Simulation summary

PBEsol, at the ground state's structure gives SrCa(CO3)2 (Pmc21) an estimated depth of the Ce³⁺ 5d level below the conduction band edge of 1.53 eV.

QSGW with the vertex predicts that trigonal cesium bismuth bromide (Cs3Bi2Br9) (P-3m1, No. 164) (on the r2SCAN+rVV10 structure) has a calculated direct gap Eg^dir of 4.38 eV. In experiments on it, the band gap is 2.56 eV (undoped).

r2SCAN predicts that Sr2Mg2Ga (C2/c) has an average Bader charge of Sr of 1.20 e, an average Bader charge of Mg of 0.21 e and an average Bader charge of Ga of -2.83 e.

r2SCAN gives monoclinic Ba2Pt3O8 (C2/m, No. 12) a net spin moment of 0.00 Bohr magnetons per atom.

r2SCAN+rVV10 shifted to the HSE06 gap gives BaBi2SnS6 (R3) a refractive index n (λ → ∞) of 3.01, an optical dielectric constant of 9.05, a n(589 nm) of 3.85, a Δn (long-wavelength limit) of 0.023, an optical birefringence at 589 nm of 0.184 and a lowest photon energy with direct absorption coefficient α_dir ≥ 1 μm⁻¹ of 1.95 eV.

r2SCAN+rVV10 with HSE06 band edges predicts that Rb on Li's site in Rb5LiO2Te (P4/mmm) has a ZPL energy for electron capture by the +1 charge state of 1.32 eV, a Franck–Condon relaxation energy on electron trapping by the +1 charge state of 0.47 eV, a mean phonon energy of the q → q − 1 electron-capture transition with q = +1 of 31 meV, a lower bound on the electron–phonon coupling strength (Huang–Rhys S) for electron capture at defect charge +1 of 15.2 and a luminescence band maximum for radiative capture of an electron by the defect with charge +1 of 0.85 eV.

r2SCAN+rVV10 gives rhombohedral K5Pa3Te8 (R-3m, No. 166) a volume of 37.3 Å³ per atom.

HSE06+D3 gives zinc blende boron antimonide a calculated energy gap of 1.18 eV.

r2SCAN+U gives CaLaCoNbO6 (Pc) an energy separation to the next valence band of the same spin of 0.00 eV.

r2SCAN with spin–orbit coupling predicts that cubic Nb6VRh (Pm-3, No. 200) has a spin-only saturation magnetization μ₀M_s of 0.16 T.

HSE06 gives tetragonal Ta2W2Ti (I4mm, No. 107) a heat of formation of 0.02 eV atom⁻¹.

r2SCAN gives InSbS (Cm) (remark: signs depend on the cell's orientation) a second-order non-linear optical coefficient d33 of 58.8 pm/V, a second-order non-linear optical coefficient d11 of 46.1 pm/V, a second-order non-linear optical coefficient d31 of 20.8 pm/V, a second-order non-linear optical coefficient d13 of -15.2 pm/V, a second-order non-linear optical coefficient d32 of -10.2 pm/V and a second-order non-linear optical coefficient d12 of -10.0 pm/V.

r2SCAN with HSE06 band edges gives H_{i} in chalcopyrite Ga0.5Al0.5N a transition level ε(+1/-1) measured from the VBM of 2.94 eV and a transition level ε(+1/-1) measured down from the CBM of 1.29 eV.

r2SCAN predicts that YScTl2S4 (P2/m) has an electron effective mass of 0.79 m_0.

AM05 predicts that tetragonal ordered Sn0.125Ge0.25Si0.625 (I-42m, No. 121) has a volume of 22.4 Å³ per atom.

r2SCAN+U+rVV10 gives Rb2WBr2Cl4 (I4/mmm) a dE_g/dP of -75.1 meV/GPa, a calculated V(dE_g/dV) of 1.33 eV, a calculated volume deformation potential of the minimum direct band gap of 1.33 eV, a logarithmic volume derivative of the magnetic moment of 0.07 and a bulk modulus of elasticity of 17.7 GPa.

r2SCAN with HSE06 band edges gives Mo_{La} in rhombohedral La6MoO12 (R-3, No. 148) (remark: further charges may be stable) an emission FWHM at 300 K for hole capture in charge state +2 of 0.63 eV.

r2SCAN+rVV10 gives Ni2InTe3 (P-3m1) a heat of formation of -0.27 eV atom⁻¹.

r2SCAN+rVV10 predicts that La3As2 (R-3m) has a DOS at the Fermi level of 0.33 per eV per atom.

r2SCAN predicts that NiPt2S4 (Fd-3m) has a Ni-site Vzz of 0.00 ×10²¹ V/m², a S-site Vzz of -1.39 ×10²¹ V/m², an asymmetry parameter η of the S EFG tensor of 0.00, a magnitude of the S quadrupole coupling constant of 2.33 MHz and a highest zero-field quadrupole resonance frequency of the S nuclei of 1.16 MHz.

r2SCAN predicts that hexagonal InMo2N3 (P6_3/mmc, No. 194) has a heat of formation of -0.46 eV atom⁻¹.

r2SCAN gives monoclinic LiAg4Cl7 (Cm, No. 8) a net spin moment of 0.09 Bohr magnetons per atom.

r2SCAN+rVV10 predicts that rhombohedral Sr3Bi2Se6 (R-3m, No. 166) has a largest phonon frequency in the Brillouin zone of 214 1/cm, a highest LO phonon frequency at Γ of 214 1/cm, an average phonon frequency ⟨ω⟩ of 112 1/cm, a Debye temperature ΘD based on the mean phonon frequency ⟨ω⟩ of 216 K, a widest gap in the phonon density of states of 0 1/cm and a zero-point vibrational energy (ZPVE) of 20.9 meV per atom.

r2SCAN+rVV10 predicts that triclinic C5H11NO5S (P-1, No. 2) has a single-crystal elastic constant C11 of 35.7 GPa, a single-crystal elastic constant C12 of 9.1 GPa, a single-crystal elastic constant C13 of 7.7 GPa, a single-crystal elastic constant C22 of 30.6 GPa, a single-crystal elastic constant C23 of 11.7 GPa and a single-crystal elastic constant C33 of 23.1 GPa.

r2SCAN+U+rVV10 predicts that orthorhombic ordered K0.25Na0.75Ni2CoO4 (Cmmm, No. 65) has a G of 112 GPa and a Young's modulus E of 281 GPa.

r2SCAN+rVV10 predicts that Tl2PaPuSe4 (P2/m) has an average Bader charge of Tl of 0.55 e, an average Bader charge of Pa of 1.97 e, an average Bader charge of Pu of 1.58 e and an average Bader charge of Se of -1.16 e.

HSE06 predicts that triclinic C14H8F16I2N2 (P-1, No. 2) has a calculated direct gap Eg^dir of 5.50 eV, a calculated energy gap including spin-orbit interaction of 5.21 eV and a calculated direct band gap with SOC of 5.28 eV.

r2SCAN+rVV10 gives monoclinic cadmium formate dihydrate (C2H6CdO6) (P2_1/c, No. 14) an energy above the convex hull of 91 meV per atom, a cohesive energy Ec of 4.26 eV atom⁻¹ and a D_calc of 2.57 g/cm^3.

r2SCAN gives cubic MgIrPtZn (F-43m, No. 216) a single-crystal elastic constant C11 of 251 GPa, a single-crystal elastic constant C12 of 147 GPa and a single-crystal elastic constant C44 of 114 GPa.

PBEsol gives tetragonal TiFeN (P4/nmm, No. 129) (spins up-down-up-down) a nearest-neighbor distance averaged over all atoms of 1.976 angstrom.

HSE06 gives orthorhombic NaSm2CuS4 (Cmcm, No. 63) (remark: 4f levels left out) a calculated direct gap Eg^dir of 1.91 eV.

r2SCAN predicts that rhombohedral potassium hexafluoroarsenate (KAsF6) (R-3, No. 148) has a square root of the per-axis mean-square displacement (MSD) of K at 298 K of 0.162 angstrom, a square root of the per-axis mean-square displacement (MSD) of As at 298 K of 0.124 angstrom and a square root of the per-axis mean-square displacement (MSD) of F at 298 K of 0.168 angstrom.